Zr10Al3Sb3 [P-62m] by the bands' velocities (r2SCAN, with PBEsol's spin-orbit correction) → r2SCAN plasma frequency 2.44 eV
MnSbSe2Br [Pnma], (001) surface plane, 12.7 Å film by r2SCAN (remark: not the ground state) → net spin moment 1.00 Bohr magnetons per atom
CaCdOTe [P6_3mc] by r2SCAN → lowest q = 0 optical phonon frequency ν_opt (minus sign if imaginary) 39.63 cm-1
LaCu2ZnGa [I-4m2] by r2SCAN → intensity reflection coefficient at 450 nm 52 %, intensity reflection coefficient at 550 nm 61 %, intensity reflection coefficient at 633 nm 66 %, intensity reflection coefficient at 650 nm 66 %
double perovskite NaBa2IO6 by r2SCAN → B0 88 GPa
CoSn4 [P4/mmm] by r2SCAN → B0 69 GPa
SiBr2Cl2 [C2/c] by r2SCAN+rVV10 → conduction-band effective mass at 6° from [101] 0.55 m₀, b-axis electron effective mass 1.0 m₀, conduction-band effective mass at 2° from [10−1] 1.2 m₀
Ca3AsClBr2 [P4/mmm] by optB88-vdW → direction-averaged hole mass mh (harmonic mean) 0.373 m₀
NbAg4Zn5 [P4/mmm] by r2SCAN → lightness (L*) 83, CIELAB red-green coordinate a* -5, b* 2, colour coordinate C* (CIELAB) 5
Ba3Cr2S6 [R-3c] by r2SCAN → in-plane (ab) electron effective mass 3.6 m₀, electron effective mass along c 1.1 m₀
Cd3ZnTe3S [Pmm2], -1% uniaxial strain along [001] by Stillinger-Weber (force field) (remark: without LO-TO splitting) → highest phonon wavenumber at q = 0 (without LO–TO splitting) 389 cm-1
Hf2CoGa3 [Cm] by r2SCAN → ΔEf -0.47 eV/atom
BaPtIn6 [P4/mmm] by r2SCAN → unscreened Drude plasma frequency ħω_p 4.81 eV, smallest eigenvalue of the unscreened plasma frequency tensor 3.42 eV, lowest plasmon energy ħω_pl 11.18 eV, quasi-static Q_LSPR (−ε1/ε2) at 633 nm 0.07, αs (opaque sample) 37 %, daylight transmittance of a 10 nm film 19 %
Ba2In4GaAl3 [P-4m2] by r2SCAN → atomic volume 26.7 A^3/atom
LiGeBO4 [I-4], Ge vacancy, in the growth that favours it most by r2SCAN with HSE06 band edges → ΔHf (EF = E_VBM + Eg/2) 5.83 eV
Pm-3m ScPt(110) on Fd-3m CoAl2O4(110) by r2SCAN+rVV10 (remark: this method failed a lab check: work of separation) → interfacial work of separation 1.97 J m⁻²
Hf2MoSi6 [C222] by SevenNet-0 (machine-learned potential) → Hill shear modulus 51.58 GPa, E_VRH 140.1 GPa, isotropic Poisson ratio (VRH) 0.358, longitudinal sound speed in the polycrystalline material 5.548 km/s, polycrystalline transverse sound velocity 2.612 km/s, Debye characteristic temperature from elastic data 353.6 K
Ni9Ge2S2 [I-4m2] by r2SCAN → unscreened plasma energy ħω_pl 2.7 eV, RMS Fermi speed 0.25 ×10⁶ m/s, Allen–Dynes logarithmically averaged phonon energy 18 meV, root-mean-square phonon energy ħω_2 weighted by electron–phonon coupling 22 meV, λ⟨ω²⟩ 170 meV², phonon energy at 50% of the integrated e-ph coupling strength λ 17 meV
Na2AgSb [Cmcm] by r2SCAN+rVV10 → average QTAIM atomic volume of Na 10.7 Å^3, average QTAIM atomic volume of Ag 31.0 Å^3, average QTAIM atomic volume of Sb 50.3 Å^3
Ca8Pd6CuAg [Fmm2], -4.5% biaxial strain in the (100) plane, other dimensions held by CHGNet 0.3.0 (machine-learned potential) → strain-induced change in total energy 35.35 meV/atom, mean in-plane stress (negative in compression) -5.970 GPa
In5GaNAs5 [Cm] by r2SCAN → unit-cell parameter a 21.38 Å, unit-cell parameter b 4.139 Å, c-axis length 7.208 Å, crystallographic density Dx 5.708 g/cc, average nearest-neighbor distance 2.423 Å, cell angle beta (conventional cell) 109.6 °
RhIrPt2 [P4mm] by r2SCAN → ΔEf -0.01 eV/atom
La4Bi3N2 [C2/m] by r2SCAN+rVV10 → B0 32 GPa
AlCrS3 [Cmc21] by r2SCAN+rVV10 → conduction-band mass along the layers 1.1 m₀, density-of-states mass of conduction electrons 1.2 m₀, effective density of states in the conduction band at 300 K 3.3e+19 per cm³, gap to the next-higher conduction band in the same spin channel 0.14 eV, energy of the opposite-spin conduction band minimum above the CBM 0.65 eV, effective hole mass 3.5 m₀